Formula, Space group, Functional, "Conventional cell volume (hexagonal axes, Z = 6) [Å³]"
CsNiAsO₄, R-3, r2SCAN+U, 693.8